Simulation summary

NaLiCaBr4 [Imma, no. 74] by r2SCAN+rVV10 => field gradient Vzz (Na) 0.27 ×10²¹ V/m², field gradient's asymmetry (Na) 0.79, quadrupole coupling size (Na) 0.669 MHz, highest NQR line (Na) 0.368 MHz, field gradient Vzz (Li) -0.04 ×10²¹ V/m², field gradient's asymmetry (Li) 0.77
Ti5Ga2Te2 [Cmce] by r²SCAN => field gradient Vzz (Ga) 2.84 ×10²¹ V/m², field gradient's asymmetry (Ga) 0.22, quadrupole coupling size (Ga) 11.7 MHz, highest NQR line (Ga) 5.92 MHz, field gradient Vzz (Te) -3.31 ×10²¹ V/m², field gradient's asymmetry (Te) 0.55
Ru2ZnSi2 [P4/mbm, no. 127] by r²SCAN => field gradient Vzz (Ru) 3.40 ×10²¹ V/m², field gradient's asymmetry (Ru) 0.95, quadrupole coupling size (Ru) 37.8 MHz, highest NQR line (Ru) 10.1 MHz, field gradient Vzz (Zn) 11.4 ×10²¹ V/m², field gradient's asymmetry (Zn) 0.00
LiCuNp2O2Te2 [P-4m2, no. 115] by r²SCAN => field gradient Vzz (Li) 0.007 ×10²¹ V/m², field gradient's asymmetry (Li) 0.03, quadrupole coupling size (Li) 0.0063 MHz, highest NQR line (Li) 0.0031 MHz, field gradient Vzz (Cu) -0.79 ×10²¹ V/m², field gradient's asymmetry (Cu) 0.54
SrFeC [P4/nmm] by r2SCAN+rVV10 => field gradient Vzz (Sr) -9.56 ×10²¹ V/m², field gradient's asymmetry (Sr) 0.00, quadrupole coupling size (Sr) 70.5 MHz, highest NQR line (Sr) 11.8 MHz, field gradient Vzz (Fe) 5.69 ×10²¹ V/m², field gradient's asymmetry (Fe) 0.00
CaThB8 [Cmmm, no. 65] by r²SCAN => field gradient Vzz (Ca) 0.84 ×10²¹ V/m², field gradient's asymmetry (Ca) 0.98, quadrupole coupling size (Ca) 0.825 MHz, highest NQR line (Ca) 0.158 MHz, field gradient Vzz (Th) 19.3 ×10²¹ V/m², field gradient's asymmetry (Th) 0.34
V14WAl [Cmmm, no. 65] by r²SCAN => field gradient Vzz (W) 14.6 ×10²¹ V/m², field gradient's asymmetry (W) 0.45, field gradient Vzz (Al) -0.47 ×10²¹ V/m², field gradient's asymmetry (Al) 0.01, quadrupole coupling size (Al) 1.68 MHz, highest NQR line (Al) 0.505 MHz
YSn2Bi [P4/mmm, no. 123] by r2SCAN+rVV10 => field gradient Vzz (Y) 1.92 ×10²¹ V/m², field gradient's asymmetry (Y) 0.00, field gradient Vzz (Sn) 13.7 ×10²¹ V/m², field gradient's asymmetry (Sn) 0.00, field gradient Vzz (Bi) 80.5 ×10²¹ V/m², field gradient's asymmetry (Bi) 0.00
LiBa3US6 [R-3c] by r2SCAN+rVV10 => field gradient Vzz (Li) -0.053 ×10²¹ V/m², field gradient's asymmetry (Li) 0.00, quadrupole coupling size (Li) 0.051 MHz, highest NQR line (Li) 0.026 MHz, field gradient Vzz (Ba) 5.86 ×10²¹ V/m², field gradient's asymmetry (Ba) 0.89
Hf4SbAs2P [P-6m2] by r²SCAN => field gradient Vzz (Sb) -0.79 ×10²¹ V/m², field gradient's asymmetry (Sb) 0.00, quadrupole coupling size (Sb) 10.4 MHz, highest NQR line (Sb) 3.11 MHz, field gradient Vzz (As) 2.34 ×10²¹ V/m², field gradient's asymmetry (As) 0.00
Rb4NaCe3Se8 [R-3m, no. 166] by r2SCAN+rVV10 => field gradient Vzz (Na) 0.27 ×10²¹ V/m², field gradient's asymmetry (Na) 0.00, quadrupole coupling size (Na) 0.680 MHz, highest NQR line (Na) 0.340 MHz
Ag3AsSe4 [P-43m] by r2SCAN+rVV10 => field gradient Vzz (Ag) 8.43 ×10²¹ V/m², field gradient's asymmetry (Ag) 0.00, field gradient Vzz (As) 0.00 ×10²¹ V/m², field gradient Vzz (Se) 44.4 ×10²¹ V/m², field gradient's asymmetry (Se) 0.00
Ti4AuSbN2 [P-6m2] by r²SCAN => field gradient Vzz (Sb) -24.7 ×10²¹ V/m², field gradient's asymmetry (Sb) 0.00, quadrupole coupling size (Sb) 324 MHz, highest NQR line (Sb) 97.3 MHz, field gradient Vzz (N) -0.34 ×10²¹ V/m², field gradient's asymmetry (N) 0.00
SrPt2CuSi2 [P-3m1] by r²SCAN => field gradient Vzz (Sr) -3.36 ×10²¹ V/m², field gradient's asymmetry (Sr) 0.00, quadrupole coupling size (Sr) 24.8 MHz, highest NQR line (Sr) 4.13 MHz, field gradient Vzz (Cu) 2.13 ×10²¹ V/m², field gradient's asymmetry (Cu) 0.00
MnPd3Cu4 [I4/mmm, no. 139] by r²SCAN => field gradient Vzz (Mn) 2.05 ×10²¹ V/m², field gradient's asymmetry (Mn) 0.00, quadrupole coupling size (Mn) 16.4 MHz, highest NQR line (Mn) 4.92 MHz, field gradient Vzz (Cu) 1.74 ×10²¹ V/m², field gradient's asymmetry (Cu) 0.36
SrPtCd [Pnma, no. 62] by r²SCAN => field gradient Vzz (Sr) 3.13 ×10²¹ V/m², field gradient's asymmetry (Sr) 0.01, quadrupole coupling size (Sr) 23.1 MHz, highest NQR line (Sr) 3.84 MHz, field gradient Vzz (Cd) -3.59 ×10²¹ V/m², field gradient's asymmetry (Cd) 0.46
MoO2Cl2 [Pmm2, no. 25] by r2SCAN+rVV10 => field gradient Vzz (Mo) -14.1 ×10²¹ V/m², field gradient's asymmetry (Mo) 0.14, quadrupole coupling size (Mo) 7.50 MHz, highest NQR line (Mo) 2.24 MHz, field gradient Vzz (Cl) 11.9 ×10²¹ V/m², field gradient's asymmetry (Cl) 0.28